DFT results

compound	space group	theory	result
Ca1 F6 Hf1	Cmme, #67	r2SCAN	5d orbital population per Hf atom (occupied states) 1.4; normalized first moment of the occupied Hf 5d projected density of states about the VBM -2.96 eV; 2p orbital population per F atom (occupied states) 5.6; normalized first moment of the occupied F 2p projected density of states about the VBM -1.74 eV
Au14 Cu1 Zn1	Amm2, #38	r2SCAN	PDOS(E_F) of copper 3d orbitals per eV per atom of Cu 0.082; PDOS(E_F) of gold 5d orbitals per eV per atom of Au 0.079; PDOS(E_F) of zinc 3d orbitals per eV per atom of Zn 0.004